First-principles data

Ba$_2$AgGa in R3m, rhombohedral by r²SCAN+rVV10 → real relative permittivity (n² − k²) at 633 nm -8.0, Im(ε) at 633 nm 9.9
La4ScSb5 in I4/mmm by r²SCAN+rVV10 → real relative permittivity (n² − k²) at 633 nm 8.3, Im(ε) at 633 nm 11
Ca2Cu3AuGa4 in P-4m2 by DFT-r2SCAN → real relative permittivity (n² − k²) at 633 nm -18, Im(ε) at 633 nm 15
CaLaMg$_2$Au$_4$ in R$\bar{3}$m, rhombohedral by DFT-r2SCAN → real relative permittivity (n² − k²) at 633 nm -8.3, Im(ε) at 633 nm 11